Simulation summary

- Ga5InPSb5 (Pmm2): DFT-PBEsol elastic Debye temperature θ_D 251.6 K
- Lu2FeS4 (Fd-3m): DFT-r2SCAN minimum Fe–S interatomic distance 2.39 Å, minimum Lu–S interatomic distance 2.67 Å
- C9H17NO6 (P21): r2SCAN and r2SCAN+rVV10 static k value 4.2
- Co2Ni3Pd2 (Cm), +1.5% shear, axes [010] and [100]: DFT-PBEsol mean nearest-neighbour (NN) spacing 2.500 Å, minimum first-shell coordination distance d_min of Co 2.473 Å, longest Co bond length in the first coordination shell 2.635 Å
- BaC2Cs3F3O6Pb2Po (P3m1): PBE0 theoretical smallest valence-to-conduction band separation at the same k-point 2.02 eV, D_calc 5.48 g cm⁻³
- Rb3Na3MgBr8 (R-3m): r2SCAN+rVV10 effective mass of electrons in the (001) plane 0.40 mₑ, electron effective mass along [001] 0.38 mₑ
- GeI4Mg (C2/m): r2SCAN+rVV10 area-normalized exfoliation energy 12.5 meV/Å^2, energy cost per atom of exfoliating a layer 64 meV/atom, IE (monolayer) 6.04 eV
- Ta3V3Sb2 (R32): DFT-r2SCAN C11 299 GPa, C12 125 GPa, C13 142 GPa, C33 290 GPa, C44 108 GPa, C14 30.8 GPa
- CeCs3Ho2Te6 (C2/m), v_Te (q = 0) center, Wyckoff position 4i (0.22, 0, 0.69), Te-rich limit: r2SCAN+rVV10 defect formation energy (no ionic relaxation) 4.55 eV
- hexagonal La2O3, Al_La-Al_La: DFT-HSE06 (remark: some electrons of Al_La–Al_La(-2) may be the host's own) metastable (−/2−) CTL above the VBM 4.72 eV, metastable (−/2−) CTL below the CBM 0.59 eV
- V5W5Si6 (Cm): DFT-r2SCAN shear modulus G 140 GPa, tensile modulus 352 GPa, lateral contraction ratio ν 0.26, D_calc 10.2 g cm⁻³, bulk modulus of elasticity 245 GPa, elastic anisotropy index Aᵁ 0.07
- Be2SeTe (I-42d): DFT-r2SCAN bulk modulus 68 GPa